{"formula": "Al4TiZr", "sg": "P63mc", "xc": "PET-MAD, by thermodynamic integration", "m.p. (universal ML force field) [K]": 1566, "latent heat of fusion (universal MLIP) [kJ/mol]": 141.0, "volume change on fusion calculated with a universal interatomic potential [%]": 6.1}